Calculated properties

Crystal & Symmetry & Method & Remark & Magnetic moment [μB/formula unit] \\
\hline
Cs₆OTeBr₂ & R3 & r²SCAN+rVV10 & - & 0.00 \\
EuPd₂Si₂ & I4/mmm & DFT (PBE) & in its own antiferromagnetic order & 0.00 \\